Compound; Symmetry; Method; Polycrystalline shear modulus in the Voigt-Reuss-Hill approximation [GPa]; E_VRH [GPa]; ν (Hill average); Polycrystalline P-wave velocity [km/s]; Aggregate shear-wave velocity VS [km/s]; Elastic Debye temperature θD [K]
BeSSe2TeZn3; Cm, #8; PET-MAD-S 1.6 (machine-learned potential); 33.53; 85.31; 0.272; 4.640; 2.596; 307.9